Within r2SCAN, tetragonal ZnCoHf$_2$ (P4/mmm) is found to have a R(450 nm) of 48 %, a R(550 nm) of 50 %, a R(633 nm) of 52 % and a R(650 nm) of 51 %. orthorhombic AlAu$_3$Y$_4$ (Pmm2) was studied in r2SCAN, where its R(450 nm) equals 45 %, its R(550 nm) equals 57 %, its R(633 nm) equals 61 % and its R(650 nm) equals 61 %. Within r2SCAN, Ba2PdAl7 (P-4m2) is found to have a R(450 nm) of 58 %, a R(550 nm) of 60 %, a R(633 nm) of 58 % and a R(650 nm) of 57 %. Within r2SCAN, orthorhombic In$_4$Mg$_2$Sc (Cmmm) is found to have a R(450 nm) of 64 %, a R(550 nm) of 66 %, a R(633 nm) of 64 % and a R(650 nm) of 65 %. SmNi2Ge2 (I4/mmm, tetragonal) was studied in r2SCAN, where its R(450 nm) equals 40 %, its R(550 nm) equals 37 %, its R(633 nm) equals 38 % and its R(650 nm) equals 41 %. orthorhombic Cu$_5$PtSc$_6$ (Cmmm) was studied in r2SCAN, where its R(450 nm) equals 27 %, its R(550 nm) equals 40 %, its R(633 nm) equals 52 % and its R(650 nm) equals 54 %. Within r2SCAN, tetragonal Ga$_{12}$ZnY$_3$ (P4/mmm) is found to have a R(450 nm) of 75 %, a R(550 nm) of 76 %, a R(633 nm) of 76 % and a R(650 nm) of 76 %. Within r2SCAN, rhombohedral Mg$_8$Y$_3$ (R-3m) is found to have a R(450 nm) of 58 %, a R(550 nm) of 60 %, a R(633 nm) of 59 % and a R(650 nm) of 59 %. orthorhombic Ag$_3$PdBa$_4$ (Pmm2) was studied in r2SCAN, where its R(450 nm) equals 42 %, its R(550 nm) equals 47 %, its R(633 nm) equals 48 % and its R(650 nm) equals 49 %. Within r2SCAN, Sr3LaAu4 (Im-3m) is found to have a R(450 nm) of 10 %, a R(550 nm) of 59 %, a R(633 nm) of 76 % and a R(650 nm) of 76 %. Within r2SCAN, tetragonal Cu$_4$PtCa$_2$Ge$_3$ (P-4m2) is found to have a R(450 nm) of 48 %, a R(550 nm) of 60 %, a R(633 nm) of 70 % and a R(650 nm) of 70 %. tetragonal MnRh$_2$Si (P4/mmm) was studied in r2SCAN, where its R(450 nm) equals 51 %, its R(550 nm) equals 54 %, its R(633 nm) equals 58 % and its R(650 nm) equals 57 %. Within r2SCAN, tetragonal Zn$_4$Pd$_5$Hf (P4/mmm) is found to have a R(450 nm) of 47 %, a R(550 nm) of 54 %, a R(633 nm) of 65 % and a R(650 nm) of 67 %. Within r2SCAN, orthorhombic Ir$_5$TaTi$_6$ (Immm) is found to have a R(450 nm) of 52 %, a R(550 nm) of 62 %, a R(633 nm) of 63 % and a R(650 nm) of 63 %. monoclinic Rh$_2$La$_5$Ge$_5$ (C2/m) was studied in r2SCAN, where its R(450 nm) equals 47 %, its R(550 nm) equals 46 %, its R(633 nm) equals 45 % and its R(650 nm) equals 46 %. Ca5Zn4 (C2/m) was studied in r2SCAN, where its R(450 nm) equals 65 %, its R(550 nm) equals 71 %, its R(633 nm) equals 78 % and its R(650 nm) equals 79 %. Within r2SCAN, monoclinic VTi$_5$C$_4$ (C2/m) is found to have a R(450 nm) of 45 %, a R(550 nm) of 46 %, a R(633 nm) of 52 % and a R(650 nm) of 54 %. cubic AlNi$_7$ (Fm-3m) was studied in r2SCAN, where its R(450 nm) equals 62 %, its R(550 nm) equals 60 %, its R(633 nm) equals 65 % and its R(650 nm) equals 66 %. Ti3MoIn2 (Cmmm) was studied in r2SCAN, where its R(450 nm) equals 53 %, its R(550 nm) equals 56 %, its R(633 nm) equals 55 % and its R(650 nm) equals 54 %. Within r2SCAN, tetragonal SnAl$_4$Ga$_3$Ba$_2$ (P-4m2) is found to have a R(450 nm) of 62 %, a R(550 nm) of 60 %, a R(633 nm) of 58 % and a R(650 nm) of 58 %. Sm-type Tm was studied in r2SCAN, where its R(450 nm) equals 52 %, its R(550 nm) equals 52 %, its R(633 nm) equals 55 % and its R(650 nm) equals 55 %. Within r2SCAN, orthorhombic Al$_3$Ca$_4$Si (Pmm2) is found to have a R(450 nm) of 43 %, a R(550 nm) of 46 %, a R(633 nm) of 58 % and a R(650 nm) of 56 %. Within r²SCAN+rVV10, cubic Bi$_3$Sr (Pm-3m) is found to have a R(450 nm) of 72 %, a R(550 nm) of 74 %, a R(633 nm) of 78 % and a R(650 nm) of 78 %. Within r2SCAN, tetragonal Au$_4$Ag$_3$Cu (I4/mmm) is found to have a R(450 nm) of 44 %, a R(550 nm) of 72 %, a R(633 nm) of 89 % and a R(650 nm) of 91 %.